{"formula": "monoclinic Sn₂Mn₂O₅", "sg": "Pc, monoclinic", "xc": "r2SCAN+U+rVV10", "unit cell volume (Z = 4) [Å³]": 483.5, "volume per atom [Å³]": 13.43}
{"formula": "CdZnSeTe", "sg": "Pmm2", "xc": "DFT (PBEsol)", "unit cell volume [Å³]": 111.7, "number of formula units Z": 1, "volume per atom [Å³]": 27.93}
{"formula": "RhSbS", "sg": "P213", "xc": "DFT (r2SCAN)", "unit cell volume [Å³]": 223.6, "number of formula units Z": 4, "volume per atom [Å³]": 18.63}
{"formula": "hexagonal InSc₂", "sg": "P6₃/mmc, hexagonal", "xc": "DFT (r2SCAN)", "unit cell volume [Å³]": 138.1, "number of formula units Z": 2}
{"formula": "ScFeRu3Si3", "sg": "R-3m", "xc": "DFT (r2SCAN)", "unit cell volume (hexagonal axes) [Å³]": 304.3, "number of formula units Z": 3}
{"formula": "tetragonal ZnTiSc₂N", "sg": "P4/mmm, tetragonal", "xc": "N12", "unit cell volume (Z = 1) [Å³]": 76.86}
{"formula": "orthorhombic lutetium(III) phosphate", "sg": "Cmcm, orthorhombic", "xc": "DFT (r2SCAN)", "unit cell volume (24 atoms) [Å³]": 279.4}
{"formula": "triclinic ZnMg₃Ge₂Si₂O₁₂", "sg": "P1, triclinic", "xc": "DFT (r2SCAN)", "unit cell volume [Å³]": 211.2, "number of atoms in the cell": 20}
{"formula": "cubic Al₂CoZr₃B", "sg": "Fd-3m, cubic", "xc": "DFT (PBE)", "unit cell volume (112 atoms) [Å³]": 1855}
{"formula": "triclinic GeCSi₄", "sg": "P-1, triclinic", "xc": "PET-OMAD-S (machine-learned potential)", "unit cell volume (12 atoms) [Å³]": 199.6}
{"formula": "C12H9Ag3As2N2O12", "sg": "P-1", "xc": "r2SCAN+rVV10", "unit cell volume (Z = 2) [Å³]": 891.2}
{"formula": "Y3ScO", "sg": "Pm-3m", "xc": "r2SCAN+rVV10", "unit cell volume [Å³]": 116.1, "number of formula units Z": 1}
{"formula": "HfNi4Sn", "sg": "F-43m", "xc": "DFT (r2SCAN)", "unit cell volume (24 atoms) [Å³]": 320.2}
{"formula": "hexagonal Be₅Pd₂Y", "sg": "P-6m2, hexagonal", "xc": "DFT (PBEsol)", "unit cell volume (8 atoms) [Å³]": 94.96}
{"formula": "monoclinic InTl₄Br₇", "sg": "C2/m, monoclinic", "xc": "r2SCAN+rVV10", "unit cell volume [Å³]": 820.3, "number of atoms in the cell": 24, "volume per atom [Å³]": 34.18}
{"formula": "monoclinic Sn₂NiMg₂", "sg": "C2/m, monoclinic", "xc": "DFT (r2SCAN)", "unit cell volume (20 atoms) [Å³]": 412.4, "volume per atom [Å³]": 20.62}
{"formula": "Ba2Hg2AsSbF2", "sg": "P4mm", "xc": "DFT (r2SCAN)", "unit cell volume (Z = 1) [Å³]": 200.2}
{"formula": "tetragonal Ca₂SbTaO₆", "sg": "I4/m, tetragonal", "xc": "SevenNet-0 (machine-learned potential)", "unit cell volume (Z = 2) [Å³]": 280.3}
{"formula": "TiAu2Zn2", "sg": "Cmcm", "xc": "PET-MAD-S 1.6 (machine-learned potential)", "unit cell volume [Å³]": 318.1, "number of atoms in the cell": 20, "volume per atom [Å³]": 15.91}
{"formula": "monoclinic ZnCu₂SiTeSe₃", "sg": "Cm, monoclinic", "xc": "DFT (r2SCAN)", "unit cell volume [Å³]": 358.7, "number of formula units Z": 2}
{"formula": "CoPt4Ni", "sg": "P4/mmm", "xc": "EAM (force field)", "unit cell volume (6 atoms) [Å³]": 81.13}
{"formula": "famatinite Ga₃InAs₄", "xc": "DFT (r2SCAN)", "unit cell volume (16 atoms) [Å³]": 385.3}
{"formula": "orthorhombic aluminium antimonate", "sg": "Cmmm, orthorhombic", "xc": "hybrid DFT (HSE06)", "unit cell volume [Å³]": 121.8, "number of atoms in the cell": 12}
{"formula": "α-quartz germanium oxide", "xc": "DFT (r2SCAN)", "unit cell volume (9 atoms) [Å³]": 122.3}
{"formula": "orthorhombic Pt₄MoW", "sg": "Pmmm, orthorhombic", "xc": "DFT (r2SCAN)", "unit cell volume [Å³]": 90.84, "number of atoms in the cell": 6}
{"formula": "trigonal Ga₂PAs", "sg": "P3m1, trigonal", "xc": "DFT (LDA)", "unit cell volume [Å³]": 84.61, "number of formula units Z": 1}
{"formula": "cubic PbAlPd", "sg": "F-43m, cubic", "xc": "EAM (force field)", "unit cell volume [Å³]": 281.7, "number of atoms in the cell": 12, "volume per atom [Å³]": 23.47}
{"formula": "trigonal tellurium", "xc": "r2SCAN+D3(BJ)", "unit cell volume (3 atoms) [Å³]": 102.4}
{"formula": "monoclinic Au₄P₂S₆", "sg": "C2/m, monoclinic", "xc": "optB86b-vdW", "unit cell volume (24 atoms) [Å³]": 591.4, "volume per atom [Å³]": 24.64}
{"formula": "monoclinic V₂TaC", "sg": "C2/m, monoclinic", "xc": "DFT (r2SCAN)", "unit cell volume (Z = 2) [Å³]": 100.8}
{"formula": "PSI2Cl", "sg": "Pnma", "xc": "r2SCAN+D4", "unit cell volume [Å³]": 723.4, "number of atoms in the cell": 20}
{"formula": "BaSrVWO6", "sg": "R-3m", "xc": "hybrid DFT (HSE06)", "unit cell volume (hexagonal axes, 60 atoms) [Å³]": 769.8, "volume per atom [Å³]": 12.83}